Calculated properties

Task: estimate the r2SCAN meta-GGA result for orthorhombic Al₂Cs₂Si₃O₁₀ (space group #43).
Answer: electronic permittivity 2.40, ionic permittivity 4.75, refractive index 1.55, birefringence 0.018, reflectance below the gap 0.046 and electronic polarisability 21.2 Å³ per formula unit